Computed values

* Be₂N₂Zn (P4₂/nmc): r2SCANh unit-cell volume 83.50 Å³, number of formula units Z 2, volume per atom 8.350 Å³
* 3R-S₂W: rVV10 unit-cell volume (hexagonal axes) 167.1 Å³, number of atoms in the cell 9
* GaO₂SbSe (P4mm): MACE-MPA-0 (machine-learned potential) unit-cell volume 85.14 Å³, number of atoms in the cell 5
* B₂FeLi₂MnO₆ (Cc): r2SCAN+U unit-cell volume 474.2 Å³, number of formula units Z 4, volume per atom 9.880 Å³
* Ba3AuZn (P21/m): r2SCAN unit-cell volume (Z = 2) 422.8 Å³
* Ba2RhPt3Sb4 (P-4m2): r2SCAN unit-cell volume 241.1 Å³, number of atoms in the cell 10, volume per atom 24.11 Å³
* half-Heusler NiSnTi: PBEsol unit-cell volume 202.1 Å³, number of formula units Z 4
* AgCl₆Cs₂Ga (Fm3̄m): PBEsol unit-cell volume 1042 Å³, number of formula units Z 4
* Cl₄CuGa (I4̄): r2SCAN (remark: doubtful: it relaxed to a cell whose proportions differ from the given one's by over 8%) unit-cell volume (12 atoms) 299.7 Å³
* Ag7TaS6 (Pc): r2SCANh unit-cell volume 601.2 Å³, number of formula units Z 2
* BaCdAsF (P4/nmm): r2SCAN unit-cell volume (8 atoms) 187.6 Å³
* Na2IrO4 (C2/c): r2SCAN unit-cell volume 355.9 Å³, number of formula units Z 4, volume per atom 12.71 Å³